Computed values

When Ga3Pt4HfCa2 in P-4m2, No. 115 is calculated with r²SCAN, the main component Vzz of the EFG tensor at Ca is 0.95 ×10²¹ V/m², the η of the EFG at Ca is 0.22, the Ca NQCC (absolute value) is 0.939 MHz, the highest Ca NQR frequency is 0.200 MHz and the η of the EFG at Hf is 0.00.